DFT results

* MoFeP (space group #62): r2SCAN E above hull 16 meV atom⁻¹, cohesive energy 5.02 eV atom⁻¹, total density of states (TDOS) at EF 0.37 per eV per atom, unrenormalised electronic heat capacity coefficient 2.61 mJ/(mol K²), crystal density 8.48 g cm⁻³
* Ba12Ga3O4 (space group #204): r²SCAN+rVV10 E above hull 23 meV atom⁻¹, cohesive energy 3.83 eV atom⁻¹, total density of states (TDOS) at EF 0.44 per eV per atom, unrenormalised electronic heat capacity coefficient 19.6 mJ/(mol K²), crystal density 5.03 g cm⁻³
* Fe2CoPt2 (space group #12): r2SCAN E above hull 72 meV atom⁻¹, cohesive energy 5.31 eV atom⁻¹, total density of states (TDOS) at EF 0.55 per eV per atom, unrenormalised electronic heat capacity coefficient 6.45 mJ/(mol K²), crystal density 13.88 g cm⁻³, formation enthalpy with spin-orbit coupling -0.216 eV atom⁻¹
* SrMg11Pd (space group #12): r2SCAN E above hull 25 meV atom⁻¹, cohesive energy 2.05 eV atom⁻¹, total density of states (TDOS) at EF 0.54 per eV per atom, unrenormalised electronic heat capacity coefficient 16.6 mJ/(mol K²), crystal density 2.52 g cm⁻³
* Yb4Os7Ge6 (space group #229): r2SCAN E above hull 71 meV atom⁻¹, cohesive energy 5.53 eV atom⁻¹, total density of states (TDOS) at EF 0.77 per eV per atom, unrenormalised electronic heat capacity coefficient 30.6 mJ/(mol K²), crystal density 14.43 g cm⁻³, formation enthalpy with spin-orbit coupling -0.367 eV atom⁻¹
* La6ZnSn2 (space group #189): r2SCAN E above hull 6 meV atom⁻¹, cohesive energy 4.08 eV atom⁻¹, total density of states (TDOS) at EF 0.73 per eV per atom, unrenormalised electronic heat capacity coefficient 15.48 mJ/(mol K²), crystal density 6.48 g cm⁻³, formation enthalpy with spin-orbit coupling -0.569 eV atom⁻¹
* MnGe4 (space group #69): PBEsol+DMFT linear specific heat coefficient γ 21.645 mJ/(mol K²)
* Y5Ni6 (space group #65): r2SCAN E above hull 7 meV atom⁻¹, cohesive energy 4.78 eV atom⁻¹, total density of states (TDOS) at EF 0.71 per eV per atom, unrenormalised electronic heat capacity coefficient 18.4 mJ/(mol K²), crystal density 6.24 g cm⁻³
* KCu2VS4 (space group Ama2): r2SCAN vibrational entropy at 50 K 36.8 J/(mol K), vibrational entropy at 100 K 92.8 J/(mol K), vibrational entropy at 200 K 186.4 J/(mol K), vibrational entropy at 298 K 253.6 J/(mol K), vibrational entropy at 600 K 384.8 J/(mol K), vibrational entropy at 1000 K 484.8 J/(mol K)
* MnCo5Ga4 (space group #123): r2SCAN vibrational entropy at 50 K 13 J/(mol K), vibrational entropy at 100 K 70 J/(mol K), vibrational entropy at 200 K 191 J/(mol K), vibrational entropy at 298 K 279 J/(mol K), vibrational entropy at 600 K 445 J/(mol K), vibrational entropy at 1000 K 571 J/(mol K)
* Zr2AgZn (space group #99): r2SCAN E above hull 90 meV atom⁻¹, cohesive energy 4.06 eV atom⁻¹, total density of states (TDOS) at EF 0.49 per eV per atom, unrenormalised electronic heat capacity coefficient 4.60 mJ/(mol K²), crystal density 7.59 g cm⁻³
* V4N2PAs (space group #187): PBEsol+DMFT linear specific heat coefficient γ 17.352 mJ/(mol K²)
* Bi2SiO5 (space group #15): r2SCAN vibrational entropy at 50 K 26.4 J/(mol K), vibrational entropy at 100 K 68.8 J/(mol K), vibrational entropy at 200 K 140.8 J/(mol K), vibrational entropy at 298 K 196.8 J/(mol K), vibrational entropy at 600 K 316.0 J/(mol K), vibrational entropy at 1000 K 412.0 J/(mol K)
* CoSn (space group P6/mmm): r2SCAN constant-volume heat capacity at 50 K 14.4 J/(mol K), constant-volume heat capacity at 100 K 32.6 J/(mol K), constant-volume heat capacity at 200 K 44.2 J/(mol K), constant-volume heat capacity at 298 K 47.2 J/(mol K), constant-volume heat capacity at 600 K 49.2 J/(mol K), constant-volume heat capacity at 1000 K 49.6 J/(mol K)
* V2GaC MAX phase: r²SCAN, quasi-harmonic to first order, at constant pressure, with the electrons' part, if any Cp(300 K) from r2SCAN 80.8 J/(mol K)
* Mg3ScS4 (space group I4/mmm): r2SCAN E above hull 91 meV atom⁻¹, cohesive energy 4.32 eV atom⁻¹, total density of states (TDOS) at EF 0.31 per eV per atom, unrenormalised electronic heat capacity coefficient 5.84 mJ/(mol K²), crystal density 2.88 g cm⁻³
* Ca2Ni3GaSi4 (space group #115): r2SCAN E above hull 21 meV atom⁻¹, cohesive energy 4.54 eV atom⁻¹, total density of states (TDOS) at EF 0.38 per eV per atom, unrenormalised electronic heat capacity coefficient 9.0 mJ/(mol K²), crystal density 4.69 g cm⁻³
* TlPa3O8 (space group #166): r²SCAN+rVV10, harmonic upper-to-lower edge frequency ratio of the lowest phonon band gap (r2SCAN, 1 if no gap) 1.08, ZPVE (r²SCAN) 55.0 meV atom⁻¹, r2SCAN vibrational entropy at 298 K 307 J/(mol K)
* Fe5NiAl6 (space group #65): r2SCAN E above hull 44 meV atom⁻¹, cohesive energy 4.41 eV atom⁻¹, total density of states (TDOS) at EF 0.42 per eV per atom, unrenormalised electronic heat capacity coefficient 11.9 mJ/(mol K²), crystal density 5.50 g cm⁻³
* Co3Mn10N13 (space group #12): r²SCAN, harmonic r2SCAN vibrational entropy at 298 K 486 J/(mol K), maximum Γ-point phonon frequency ω_max (r²SCAN, no non-analytic term correction) 517 cm⁻¹, min. optical phonon freq. at Γ (DFT-r2SCAN, neg. if imag.) 112 cm⁻¹, mean vibrational frequency from the r²SCAN functional 320 cm⁻¹, ZPVE (r²SCAN) 59.4 meV atom⁻¹, maximum phonon wavenumber at the r2SCAN level 535 cm⁻¹
* V4CrMn (space group #123), (100) in-plane biaxial strain of +1.2%: PBEsol+DMFT linear specific heat coefficient γ 15.366 mJ/(mol K²)
* Ag8OF6 (space group #148): r2SCAN E above hull 32 meV atom⁻¹, cohesive energy 3.01 eV atom⁻¹, total density of states (TDOS) at EF 0.07 per eV per atom, unrenormalised electronic heat capacity coefficient 2.6 mJ/(mol K²), crystal density 7.36 g cm⁻³
* Rh3PdSn4 (space group Pm): r2SCAN E above hull 0.0 meV atom⁻¹, cohesive energy 4.68 eV atom⁻¹, total density of states (TDOS) at EF 0.41 per eV per atom, unrenormalised electronic heat capacity coefficient 7.76 mJ/(mol K²), crystal density 9.79 g cm⁻³, formation enthalpy with spin-orbit coupling -0.496 eV atom⁻¹
* Ba2UO2(PO4)2 (space group #2): r2SCAN constant-volume heat capacity at 50 K 70 J/(mol K), constant-volume heat capacity at 100 K 141 J/(mol K), constant-volume heat capacity at 200 K 219 J/(mol K), constant-volume heat capacity at 298 K 266 J/(mol K), constant-volume heat capacity at 600 K 332 J/(mol K), constant-volume heat capacity at 1000 K 357 J/(mol K)
* MnTeS (space group #10): r²SCAN+rVV10 E above hull 139 meV atom⁻¹, cohesive energy 3.61 eV atom⁻¹, total density of states (TDOS) at EF 0.30 per eV per atom, unrenormalised electronic heat capacity coefficient 2.13 mJ/(mol K²), crystal density 5.39 g cm⁻³, formation enthalpy with spin-orbit coupling -0.597 eV atom⁻¹
* Pd8Cu (space group #139): r2SCAN E above hull 2 meV atom⁻¹, cohesive energy 4.10 eV atom⁻¹, total density of states (TDOS) at EF 1.37 per eV per atom, unrenormalised electronic heat capacity coefficient 28.98 mJ/(mol K²), crystal density 11.58 g cm⁻³
* amorphous Ni-Zn (43 at.% Zn, balance Ni): r2SCAN (remark: a learned potential made the glass; some cells are partly ordered) phonon entropy Sph (T = 300 K) 3.98 k_B per atom, ZPVE 32.3 meV atom⁻¹
* Ta2MoFe (space group #123): PBEsol+DMFT linear specific heat coefficient γ 9.624 mJ/(mol K²)
* TiF (space group #166): PBEsol+DMFT linear specific heat coefficient γ 1.630 mJ/(mol K²)
* Zr2RuIn (space group P4/mmm): PBEsol+DMFT linear specific heat coefficient γ 8.556 mJ/(mol K²)
* La4CuAl (space group #11): r2SCAN E above hull 41 meV atom⁻¹, cohesive energy 4.05 eV atom⁻¹, total density of states (TDOS) at EF 0.95 per eV per atom, unrenormalised electronic heat capacity coefficient 13.38 mJ/(mol K²), crystal density 6.09 g cm⁻³
* MgHfIrPt (space group #216): r2SCAN E above hull 47 meV atom⁻¹, cohesive energy 6.16 eV atom⁻¹, total density of states (TDOS) at EF 0.44 per eV per atom, unrenormalised electronic heat capacity coefficient 4.12 mJ/(mol K²), crystal density 14.83 g cm⁻³, formation enthalpy with spin-orbit coupling -0.923 eV atom⁻¹